formula & symmetry & method & atomic volume [Å³ per atom] \\
\hline
CaNiIO6 & P312 & r2SCAN meta-GGA & 12.4 \\
Pd7SbP2 & I4/mmm & r2SCAN meta-GGA & 15.7 \\